Computed values

| compound | symmetry | method | unit cell volume [Å³] | number of atoms in the cell |
|---|---|---|---|---|
| Li2Si2O5 (lithium disilicate) | Ccc2, No. 37 | r2SCAN+rVV10 | 401.8 | 36 |